DFT results

MgAgHgSn in F-43m | PET-OMAD-S (machine-learned potential) | unit cell volume (Z = 4) 334.1 Å³
CsKSr$_{2}$STe$_{2}$ in Cm | DFT-PBEsol | cell volume (14 atoms) 541.4 Å³